DFT results

formula	symmetry	case	method	result
Nb4V2Zn3C3	C2/c	-	DFT (r2SCAN)	mean atoms-in-molecules (AIM) charge on Nb 1.29 e; mean atoms-in-molecules (AIM) charge on V 1.19 e; mean atoms-in-molecules (AIM) charge on Zn -0.64 e; mean atoms-in-molecules (AIM) charge on C -1.87 e
cubic CsClO4	-	-	DFT (r2SCAN)	static k value 4.6
Ba4SrAu4	C2/m	-	DFT (r2SCAN)	incompressibility 23 GPa
TlV5Se8	Cm	-	r²SCAN, harmonic	one-dimensional root-mean-square displacement of thallium at 298 K from r2SCAN 0.2352 Å
KScIn2Br6	R3	R3 configuration, 100% heteroatomic pairs	hybrid DFT (HSE06)	calculated bandgap energy 3.70 eV
Ca2Rh4InGe3	P-4m2	-	DFT (r2SCAN)	incompressibility 122 GPa
η-Ti3NiAl2N	-	(100) slab, top layer Ti, then 2 Al	DFT (r2SCAN)	work function φ 4.13 eV
Sc3As2S	Immm	-	DFT (PBEsol)	V/N 18.9 Å³/atom
Pd4Ni2Ge2Si	Amm2	-	DFT (PBEsol)	lowest zone-center optical phonon frequency (negative if imaginary) 85.09 cm^-1
Ca2MgWO6	I4/m	-	r²SCAN shifted to the HSE06 gap	photon energy hν at the 1 per micron onset of direct absorption 4.88 eV; calculated absorption edge offset above Eg 0.17 eV; photon energy hν at the 10 per micron onset of direct absorption 5.05 eV; absorption coefficient at 589 nm from direct transitions 0.00 per μm; maximum theoretical PV efficiency for a 0.5-micrometer-thick absorber (direct absorption only) 0.0 %
La3Ni8Rh	R-3m	-	DFT (r2SCAN)	plasma frequency 2.30 eV; root-mean-square Fermi velocity 2.35 ×10⁵ m/s; ρ·λ 23.6 ×10⁻¹⁶ Ω m²; plasma frequency along the direction where it is lowest 1.98 eV; largest principal value of ωp 2.44 eV; product of bulk resistivity and mean free path (ρ0λ) along the optimal axis 21.7 ×10⁻¹⁶ Ω m²
Sr5In	C2/m	-	DFT (r2SCAN)	elastic tensor component C11 30.7 GPa; elastic tensor component C12 7.4 GPa; elastic tensor component C13 5.5 GPa; elastic tensor component C22 34.0 GPa; elastic tensor component C23 9.5 GPa; elastic tensor component C33 24.3 GPa